At the r²SCAN+U level, tetragonal CaMg₆NiO₈ (space group P4/mmm, no. 123) (at 300 K) shows an a-axis phonon thermal conductivity κ_ph of 17 W/mK, a lattice contribution to the b-axis thermal conductivity of 17 W/mK and a c-axis phonon thermal conductivity k_ph of 14 W/mK.
According to HSE06, monoclinic USb₂O₆ (space group C2/m, no. 12) has a calculated bandgap of 2.60 eV.
At the r²SCAN+rVV10 level, tetragonal NaLiTe (space group P4/nmm, no. 129) shows a magnetic moment of 0.00 μB/atom.
At the r²SCAN level, rhombohedral Sc₃AuN (space group R3̄c, no. 167) shows a real part of the dielectric constant at a wavelength of 633 nm of 5.6 and an imaginary part of the dielectric function at 633 nm of 10.